Computed values

DFT (r2SCAN) predicts that the point defect V(Ce)[0] in Al12Ru4Ce3 in No. 194 (Ce-rich regime) has a ΔEf without atomic relaxation of 3.55 eV and a change in total magnetization of 1.1 Bohr magnetons. r2SCAN+rVV10 gives Bi3SbS6 in No. 11 a formation enthalpy of -0.42 eV per atom.